Formula; Symmetry; Functional; Enthalpy of formation [eV per atom]
orthorhombic Ba2Cu3O5; #65; HSE06; -1.34
monoclinic CH6LiN5O5; #14; r2SCAN+rVV10; -0.63